F6 Ge1 Zr1 (space group P2/c), holes / r²SCAN + SOC / Seebeck coefficient at 900 K (doping 1e+18 per cm³) 796 μV/K / Seebeck coefficient at 900 K (doping 1e+19 per cm³) 598 μV/K / Seebeck coefficient at 900 K (doping 1e+20 per cm³) 400 μV/K / Seebeck coefficient at 900 K (doping 1e+21 per cm³) 205 μV/K
F2 H1 O1 P1 (space group Pbca) / r²SCAN+rVV10 / distance to the next valence band 0.00 eV
KBaCu2Sb2 (space group P-3m1), spin-orbit: if heavy / the bands' velocities (r²SCAN, with PBEsol's spin-orbit correction) / plasma energy in r2SCAN, with any correction for spin-orbit coupling 3.23 eV
C1 Mg1 N2 (space group P6_3/mmc), Zn atom occupying a Mg lattice site (Zn_Mg) / r²SCAN with HSE06 band edges / transition level above valence band (0/-1) 4.67 eV / transition level below conduction band (0/-1) 0.30 eV
Mg1 O6 Sn1 Te1 (space group P-31c), evaluated at temperature T = 300 K / DFT-r2SCAN / lattice thermal conductivity within one 100 nm grain (a) 10 W/(m K) / lattice thermal conductivity within one 100 nm grain (b) 10 W/(m K) / lattice thermal conductivity within one 100 nm grain (c) 13 W/(m K)
Cs2 Hf1 Li2 Po4 (space group C222) / r²SCAN+rVV10 / hole mass (along b) 0.49 m_e / hole mass (along c) 0.66 m_e / hole mass (along a) 0.87 m_e
Co1 Ge4 Pd3 (space group Pm) / DFT-r2SCAN / plasma frequency 3.30 eV / rms Fermi velocity 4.88 ×10⁵ m/s / resistivity times mean free path 23.8 ×10⁻¹⁶ Ω m² / lowest plasma frequency 2.53 eV / highest plasma frequency 3.72 eV / resistivity times mean free path along best axis 18.1 ×10⁻¹⁶ Ω m²
δ-TaNO, -3% (001) biaxial strain / optB88-vdW / energy relative to the unstrained cell 26.36 meV/atom / mean in-plane stress, positive in tension -9.867 GPa
amorphous CoFeB (atomic ratio Co:Fe:B = 70:6:24) / DFT-r2SCAN (remark: a learned potential made the glass) / density 8.174 g/cm³ / mean coordination 12.2 / mean bond length 2.388 Å / formation energy 0.0106 eV/atom
Sr4Nb2O9 (space group P1) / DFT-HSE06 / calculated band gap 3.32 eV
Ag1 Al1 S4 Sb1 (space group Imma) / DFT-r2SCAN / field gradient Vzz (Sb) -2.53 ×10²¹ V/m² / field gradient's asymmetry (Sb) 0.83 / quadrupole coupling size (Sb) 33.3 MHz / highest NQR line (Sb) 9.06 MHz
B1 Ir2 Mg2 (space group Immm) / DFT-r2SCAN / volume 14.4 Å³ per atom